DFT results

At the DFT-r2SCAN level, Ni2IrInB (P4/mmm) shows a Ni 3d partial density of states at the Fermi level per eV per Ni atom of 0.53, an Ir 5d partial density of states at the Fermi level per eV per Ir atom of 0.48, an In 5s partial density of states at the Fermi level per eV per In atom of 0.027, an In 5p partial density of states at the Fermi level per eV per In atom of 0.23 and a B 2p partial density of states at the Fermi level per eV per B atom of 0.21.